Computed values

Tl23Cu8MoIBr47 (P1)
functional: r²SCAN+U+rVV10
B0: 30 GPa

SnPdTe3 (C2/m)
functional: r²SCAN+rVV10
B0: 25 GPa

AgBC4N4 (silver tetracyanoborate) (P-43m)
functional: r2SCAN
B0: 36 GPa

AlAuBe2O4 (P-3m1)
functional: r2SCAN
B0: 211 GPa